Simulation summary

At the r²SCAN level, SrMg6Cu2 (space group P4/mmm) shows a convex hull distance ΔE_hull of 72 meV/atom, a cohesive energy (E_coh) of 2.23 eV atom⁻¹, a total DOS at the Fermi energy of 0.44 per eV per atom, a bare Sommerfeld coefficient of 9.36 mJ/(mol K²) and a volumetric mass density of 2.99 g cm⁻³. According to r²SCAN, Fe2 Pt1 Ti1 (space group #123) has a convex hull distance ΔE_hull of 80 meV/atom, a cohesive energy (E_coh) of 5.35 eV atom⁻¹, a total DOS at the Fermi energy of 0.66 per eV per atom, a bare Sommerfeld coefficient of 6.28 mJ/(mol K²), a volumetric mass density of 10.86 g cm⁻³ and a spin-orbit-corrected formation energy per atom of -0.421 eV atom⁻¹. According to r2SCAN+U, Ca2 Nb1 O6 W1 (space group #14) has an isochoric heat capacity CV at T = 50 K of 27 J/(mol K), an isochoric heat capacity CV at T = 100 K of 84 J/(mol K), an isochoric heat capacity CV at T = 200 K of 161 J/(mol K), an isochoric heat capacity CV at T = 298 K of 198 J/(mol K), an isochoric heat capacity CV at T = 600 K of 234 J/(mol K) and an isochoric heat capacity CV at T = 1000 K of 243 J/(mol K). At the r²SCAN level, Cu1 Rh2 Si3 Y2 (space group #38) shows a convex hull distance ΔE_hull of 0.0 meV/atom, a cohesive energy (E_coh) of 5.65 eV atom⁻¹, a total DOS at the Fermi energy of 0.37 per eV per atom, a bare Sommerfeld coefficient of 7.04 mJ/(mol K²) and a volumetric mass density of 6.44 g cm⁻³. According to r2SCAN, harmonic, at constant volume, Ni1 Pt7 Si8 (space group #6) has a harmonic heat capacity CV at 298 K (r2SCAN) of 358 J/(mol K). According to r²SCAN, Al1 Hf2 Pd9 (space group #123) has a convex hull distance ΔE_hull of 1 meV/atom, a cohesive energy (E_coh) of 5.25 eV atom⁻¹, a total DOS at the Fermi energy of 0.22 per eV per atom, a bare Sommerfeld coefficient of 6.2 mJ/(mol K²), a volumetric mass density of 12.08 g cm⁻³ and a spin-orbit-corrected formation energy per atom of -0.811 eV atom⁻¹. At the r²SCAN level, Lu1 Na1 S2 (space group #166) shows an isochoric heat capacity CV at T = 50 K of 24.0 J/(mol K), an isochoric heat capacity CV at T = 100 K of 58.0 J/(mol K), an isochoric heat capacity CV at T = 200 K of 85.2 J/(mol K), an isochoric heat capacity CV at T = 298 K of 92.8 J/(mol K), an isochoric heat capacity CV at T = 600 K of 98.0 J/(mol K) and an isochoric heat capacity CV at T = 1000 K of 99.2 J/(mol K). According to r²SCAN, Ir1 Rh9 V2 (space group #123) has a convex hull distance ΔE_hull of 42 meV/atom, a cohesive energy (E_coh) of 5.71 eV atom⁻¹, a total DOS at the Fermi energy of 0.97 per eV per atom, a bare Sommerfeld coefficient of 27.4 mJ/(mol K²), a volumetric mass density of 12.43 g cm⁻³ and a spin-orbit-corrected formation energy per atom of -0.267 eV atom⁻¹. At the r²SCAN level, SrZnAl (space group Cmce) shows a convex hull distance ΔE_hull of 46 meV/atom, a cohesive energy (E_coh) of 2.53 eV atom⁻¹, a total DOS at the Fermi energy of 0.64 per eV per atom, a bare Sommerfeld coefficient of 4.53 mJ/(mol K²) and a volumetric mass density of 3.82 g cm⁻³. According to r²SCAN, B1 Sb2 Zr6 (space group #189) has a convex hull distance ΔE_hull of 0.0 meV/atom, a cohesive energy (E_coh) of 5.75 eV atom⁻¹, a total DOS at the Fermi energy of 0.31 per eV per atom, a bare Sommerfeld coefficient of 6.57 mJ/(mol K²), a volumetric mass density of 7.17 g cm⁻³ and a spin-orbit-corrected formation energy per atom of -0.699 eV atom⁻¹. According to r2SCAN+rVV10, Mg2SnBi (space group P1) has a convex hull distance ΔE_hull of 93 meV/atom, a cohesive energy (E_coh) of 2.56 eV atom⁻¹, a total DOS at the Fermi energy of 0.05 per eV per atom, a bare Sommerfeld coefficient of 0.48 mJ/(mol K²), a volumetric mass density of 5.48 g cm⁻³ and a spin-orbit-corrected formation energy per atom of -0.138 eV atom⁻¹. According to PBEsol+DMFT, Al3 Cu2 Ni1 (space group #65) has a Sommerfeld parameter γ of 2.832 mJ/(mol K²).